Simulation summary

vdW-DF-C09 run on SnGeBi4Te8 (Cm, no. 8) finished: cell volume = 913.9 Å³, number of formula units Z = 2
DFT-r2SCAN run on NiAs-type PtSn (P63/mmc) finished: cell volume (Z = 2) = 81.16 Å³
DFT-PBEsol run on Ru2CoNiAl4 (Immm, no. 71) finished: cell volume (32 atoms) = 396.0 Å³, volume per atom = 12.38 Å³
SevenNet-0 (machine-learned potential) run on ZnS (Cmc2_1, no. 36) finished: cell volume = 162.1 Å³, number of atoms in the cell = 8
r2SCAN+rVV10 run on Rb2CuAs (Cmcm) finished: cell volume (Z = 4) = 483.0 Å³
MACE-MPA-0+D3(BJ) (machine-learned potential) run on MgCdTe2 (Cm, no. 8) finished: cell volume = 545.2 Å³, number of formula units Z = 4, volume per atom = 34.08 Å³
optB86b-vdW run on Tl2O (R-3m, no. 166) finished: cell volume (hexagonal axes) = 416.9 Å³, number of formula units Z = 6, volume per atom = 23.16 Å³
SCAN+rVV10 run on Ga3P2As (I-4m2, no. 119) finished: cell volume = 250.5 Å³, number of formula units Z = 2
PET-OMAD-S (machine-learned potential) run on Zr3MoC2N2 (P-6m2) finished: cell volume (Z = 1) = 91.51 Å³, volume per atom = 11.44 Å³
DFT-PBEsol run on GaBNAs (Pmn21) finished: cell volume (Z = 2) = 100.5 Å³
MACE-MPA-0 (machine-learned potential) run on IrFeZn6 (Pmm2, no. 25) (remark: not the ground state) finished: cell volume (8 atoms) = 110.5 Å³
SevenNet-0 (machine-learned potential) run on W2RuAl3 (R-3m, no. 166) finished: cell volume (hexagonal axes) = 264.0 Å³, number of formula units Z = 3
r2SCAN+D4 run on (As4S4)(SI2) (P1, no. 1) finished: cell volume = 343.4 Å³, number of atoms in the cell = 11
r2SCAN+D3(BJ) run on C4H10N4O2 (P-1, no. 2) (remark: doubtful: the cell isn't fully relaxed) finished: cell volume (40 atoms) = 325.7 Å³
TM run on RhBO3 (R-3c, no. 167) finished: cell volume (hexagonal axes) = 273.6 Å³, number of formula units Z = 6
PBE+U run on CdNi3Zn4O8 (P3m1, no. 156) finished: cell volume (Z = 1) = 204.3 Å³